With r2SCAN+rVV10, we obtain for PdSe2Cl2 (C2/m) an energy above hull of 0.0 meV/atom, a cohesive energy of 2.99 eV/atom and a density of 4.94 g/cm³. Calculations on Sr2Bi2Se5 (P-3m1) with r2SCAN+rVV10 and r2SCAN yield an electron Frohlich coupling of 1.12, an electron polaron binding of 21 meV, an electron polaron mass of 0.32 m_e, a hole Frohlich coupling of 1.75, a hole polaron binding of 33 meV and a mean longitudinal polar phonon of 18 meV. With HISS, we obtain for PdCuIn2 (P-6m2) a volume of 18.2 Å³/atom. Calculations on EuPdGe (P21/c, #14) with r2SCAN yield a shear modulus of 23.8 GPa, a Young's modulus of 62.5 GPa, a Poisson ratio of 0.31, a density of 8.35 g/cm³, a hydrostatic bulk modulus of 53.4 GPa and a universal anisotropy index of 1.0. Calculations on Sr2SeO5 (I4mm, #107) with r2SCAN (remark: has imaginary modes) yield a most imaginary phonon frequency of -34 cm-1, a highest phonon frequency of 881 cm-1 and a highest longitudinal phonon frequency at gamma of 881 cm-1. With r2SCAN, we obtain for Zr2NbC2 (C2/m, #12) a reflectance (450 nm) of 41 %, a reflectance (550 nm) of 41 %, a reflectance (633 nm) of 43 % and a reflectance (650 nm) of 44 %. With r2SCAN + SOC, we obtain for holes in NaSrAs (P-62m) a highest power factor over relaxation time (300 K) of 5.6 ×10¹⁰ W/(m K² s), a highest power factor over relaxation time (600 K) of 20 ×10¹⁰ W/(m K² s) and a highest power factor over relaxation time (900 K) of 34 ×10¹⁰ W/(m K² s). With r2SCAN+U, we obtain for La3NdNi2Ti2O12 (P-1, #2) an energy of formation of -3.22 eV/atom. With r2SCAN, we obtain for ZrCuGa (P63/mmc) a field gradient Vzz (Zr) of -3.21 ×10²¹ V/m², a field gradient's asymmetry (Zr) of 0.00, a quadrupole coupling size (Zr) of 13.6 MHz, a highest NQR line (Zr) of 4.09 MHz, a field gradient Vzz (Cu) of -6.37 ×10²¹ V/m² and a field gradient's asymmetry (Cu) of 0.00. With HSE06, we obtain for Li2YScGe2 (P-4m2, #115) (temperature: 300) a lattice thermal conductivity in its best direction at 300 K by the Boltzmann equation in HSE06 of 10.13 W/(m K), a mean lattice thermal conductivity with one isotope of each element at 300 K by the Boltzmann equation in HSE06 of 9.74 W/(m K), a share of the heat-carrying phonons' scattering that is by four-phonon collisions at 300 K by the Boltzmann equation in HSE06 of 10.5 %, a free path beyond which half of the heat is carried at 300 K by the Boltzmann equation in HSE06 of 80.5 nm, a lattice thermal conductivity along a at 300 K by the Boltzmann equation in HSE06 of 10.13 W/(m K) and a lattice thermal conductivity along b at 300 K by the Boltzmann equation in HSE06 of 10.13 W/(m K). With r2SCAN, we obtain for Sr2InReN4 (P-1, #2) an elastic constant (C24) of 12.4 GPa, an elastic constant (C25) of 7.8 GPa, an elastic constant (C26) of 5.0 GPa, an elastic constant (C34) of 13.2 GPa, an elastic constant (C35) of -4.5 GPa and an elastic constant (C36) of 4.6 GPa. Calculations on a Ba2Zn2PAsO(010) slab (Cm, #8) (4.0 Å film) with PBEsol yield a surface electron affinity of 2.54 eV.